formula; space group; system; method; remark; result
KEu2Cl6; P-31m; -; HSE06; -; calculated energy gap for one spin direction 7.09 eV
TiNi9Sn2; P4/mmm; -; r2SCAN; -; "interband part of Im ε(ω) at a photon energy of 0.5 eV 39; interband part of Im ε(ω) at a photon energy of 0.75 eV 65; interband part of Im ε(ω) at a photon energy of 1 eV 68; interband part of Im ε(ω) at a photon energy of 1.25 eV 65; interband part of Im ε(ω) at a photon energy of 1.5 eV 50; interband part of Im ε(ω) at a photon energy of 2 eV 25"
FeAsTe; P21/c; -; r2SCAN+rVV10; -; "κ_ph,a (300 K, r2SCAN BTE) 18.87 W/(m·K); b-axis κ_l at T = 300 K obtained by solving the BTE with the r²SCAN functional 20.02 W/(m·K); lattice thermal conductivity along the c axis at 300 K (BTE, r2SCAN) 20.88 W/(m·K); phonon mean free path at 50% cumulative lattice thermal conductivity at 300 K (BTE, r2SCAN) 101.3 nm; lattice contribution to the thermal conductivity at 300 K (directional average, single isotope per element, r2SCAN + BTE) 20.20 W/(m·K); four-phonon scattering rate of heat-carrying phonons normalized to their total rate at 300 K (Boltzmann equation, r2SCAN functional) 2.0 %"
In2Al2PAs3; Cm; -; vdW-DF-cx; -; formation energy per atom -0.31 eV per atom
BaZnP2O7; P-1; Hg_Zn, 1 of 4 replaced; r2SCAN+D3(BJ)-ATM; doubtful: it includes the strain energy of another functional's geometry; substitution energy 2.91 eV
Nb(110) on Al2O3(11−20) (corundum structure); -; -; r2SCAN+rVV10; this method failed a lab check: a work of adhesion's change between two substrates; "work of separation (WoS) 2.25 J m⁻²; adhesion energy W_ad (capped at twice the metal's surface energy) 2.25 J m⁻²; wetting angle θ 95 deg"
HgTeSe2; C2/m; -; vdW-DF3-opt2; -; formation energy per atom -0.08 eV per atom
Sr2Ge3O8; C2/m; H_i, at the chemical potential limit most favorable to the defect; r2SCAN with HSE06 band edges; -; formation energy (E_F = E_g/2) 0.37 eV
Na2HgF4; C2/m; (001) surface, 10.2 Å film; r2SCAN; -; conduction band minimum below the vacuum level 3.88 eV
CsLiZnO2; I-4m2; -; MACE-MPA-0+D3(BJ) (machine-learned potential); without LO-TO splitting; highest Γ-point phonon frequency 484 cm⁻¹
Na2AgAuTe2; P-6m2; -; optB88-vdW; -; density of states within about 0.2 eV of the Fermi energy 0.034 states/eV per atom
MgAuAs; F-43m; -; r2SCAN; -; "wavelength of the reflectance dip 580 nm; dip reflectivity R_dip 34 %"
NiPd5Te; P4/mmm; -; r2SCAN; -; total magnetic moment per atom 0.00 Bohr magnetons per atom
CaCuP2; Fmm2; -; r2SCAN; -; "Cu quadrupolar coupling magnitude 9.14 MHz; highest Cu NQR frequency 4.65 MHz"
ordered Bi2Se1.5Te1.5; R3m; +2.4% [11-20] uniaxial strain; HSE06+D3; -; "unit-cell edge length a 4.254 angstrom; cell length c 60.10 angstrom; density 7.590 g/cc; average nearest-neighbor distance 2.997 angstrom; shortest Bi–neighbor distance in the first coordination shell 2.855 angstrom; maximum distance from Bi to its first-shell neighbors 3.104 angstrom"
HfTi4Zn; P4/mmm; -; r2SCAN; -; "interband part of Im ε(ω) at a photon energy of 3 eV 15; interband part of Im ε(ω) at a photon energy of 5 eV 6.6"
Au6Bi5; Cmmm; -; r2SCAN; -; formation energy per atom 0.04 eV per atom
BaMn3O6; C2/m; -; r2SCAN+U; -; "average QTAIM atomic volume of Ba 21.5 Å3; average QTAIM atomic volume of Mn 7.5 Å3; average QTAIM atomic volume of O 12.2 Å3"
CaZrGe2O7; C2; -; r2SCAN; -; "Ca-site V_zz 5.33 ×10²¹ V/m²; η_Q(Ca) 0.58; Ca quadrupolar coupling magnitude 5.26 MHz; highest Ca NQR frequency 1.09 MHz; Zr-site V_zz -6.18 ×10²¹ V/m²; η_Q(Zr) 0.73"
MgCrZn4; F-43m; -; r2SCAN; -; "mean Bader effective charge Q_B of Mg 1.60 e; mean Bader effective charge Q_B of Cr 0.36 e; mean Bader effective charge Q_B of Zn -0.49 e"
CoSF; P3m1; -; r2SCAN+SOC; -; calculated band-gap energy 1.29 eV
BeV2O6; C2; -; HSE06; -; "calculated smallest valence-to-conduction band separation at the same k-point 3.92 eV; density 2.53 g/cc; signed distance to the hull of all other phases (positive above) -28 meV atom⁻¹"
ordered Mg0.5Hg0.5S; Cm; hole carriers; HSE06 + SOC; -; "peak thermoelectric power factor per relaxation time at 300 K 8.4 ×10¹⁰ W/(m K² s); peak thermoelectric power factor per relaxation time at 600 K 26 ×10¹⁰ W/(m K² s); peak thermoelectric power factor per relaxation time at 900 K 45 ×10¹⁰ W/(m K² s)"
GaNbS2; P-6m2; -; r2SCAN; -; "R at λ = 450 nm 45 %; R at λ = 550 nm 46 %; R at λ = 633 nm 45 %; R at λ = 650 nm 45 %"